Simulation summary

With r²SCAN+rVV10, we obtain for C4H4Li2O6 (Cc) a conventional cell volume (Z = 4) of 572.8 Å³.

Calculations on SrNbP₂O₈ (No. 12) with DFT-r2SCAN yield a conventional cell volume of 326.8 Å³, a number of formula units Z of 2 and a volume per atom of 13.62 Å³.

Calculations on chalcopyrite CdSiAs₂ with PBE+D3(BJ) yield a unit cell volume of 380.4 Å³ and a number of atoms in the cell of 16.

Calculations on HfTaAl₂ (No. 65) with PET-OMAD-S (machine-learned potential) yield a unit cell volume (8 atoms) of 137.9 Å³.

With DFT-r2SCAN, we obtain for Be₄AlAsSe₄ (No. 82) a cell volume (20 atoms) of 367.6 Å³.

Calculations on BaMn₄FeGe₂Sb (No. 129) with DFT-r2SCAN yield a volume of the conventional unit cell of 359.6 Å³ and a number of formula units Z of 2.

With DFT-PBEsol, we obtain for In₂ScGaO₆ (No. 146) a unit cell volume (hexagonal axes) of 347.4 Å³ and a number of atoms in the cell of 30.

Calculations on K₄Cr₃O₆Cl₇ (No. 2) with DFT-r2SCAN yield a unit cell volume of 655.6 Å³ and a number of formula units Z of 1.

Calculations on Ga₂Ge₂AsTe (No. 164) with DFT-r2SCAN yield a cell volume V of 309.7 Å³ and a number of formula units Z of 2.

Calculations on NaBiO2 (P63/mmc) with DFT-PBE yield a unit-cell volume (8 atoms) of 155.7 Å³ and a volume per atom of 19.46 Å³.

With EAM (force field), we obtain for Pt (P63/mmc) a conventional cell volume (4 atoms) of 60.60 Å³ and a volume per atom of 15.15 Å³.

With r²SCAN+rVV10, we obtain for PtSi₂O₆ (No. 2) a unit-cell volume of 221.9 Å³ and a number of atoms in the cell of 18.

With DFT-HSE06, we obtain for NbNi₃ (No. 69) a cell volume of 191.0 Å³ and a number of formula units Z of 4.

With DFT (LDA), we obtain for rock-salt SnS (No. 225) a unit-cell volume (Z = 4) of 184.9 Å³.

With DFT-PBEsol, we obtain for Ga₃AlAsN₃ (No. 6) a unit-cell volume (8 atoms) of 108.4 Å³.

Calculations on NdNi4Ag (F-43m) with DFT-PBEsol (remark: doubtful) yield a unit cell volume (Z = 4) of 331.0 Å³ and a volume per atom of 13.79 Å³.

With r²SCAN+rVV10, we obtain for Ca2InBi2 (P63/mmc) a cell volume (Z = 2) of 312.6 Å³.

Calculations on TaRuCoPt (No. 47) with MACE-MPA-0 (machine-learned potential) yield a unit cell volume of 57.39 Å³, a number of formula units Z of 1 and a volume per atom of 14.35 Å³.

With DFT-PBEsol, we obtain for WAg₂Cu (No. 47) a volume of the unit cell of 60.41 Å³ and a number of formula units Z of 1.

Calculations on HgGaAsS (No. 160) with DFT-r2SCAN yield a unit cell volume (hexagonal axes) of 289.8 Å³, a number of atoms in the cell of 12 and a volume per atom of 24.15 Å³.

With optB88-vdW, we obtain for SrCaMgN₆C₆O₆ (No. 146) a volume of the unit cell (hexagonal axes) of 649.7 Å³ and a number of formula units Z of 3.

With DFT-r2SCAN, we obtain for Cd6SSe5 (P3m1) a conventional cell volume (Z = 1) of 339.2 Å³.

Calculations on LuIn₂GaO₆ (No. 146) with DFT-r2SCAN yield a cell volume V (hexagonal axes, Z = 3) of 362.6 Å³.

With rev-vdW-DF2, we obtain for GeF₂ (No. 136) a volume of the unit cell of 95.05 Å³, a number of formula units Z of 2 and a volume per atom of 15.84 Å³.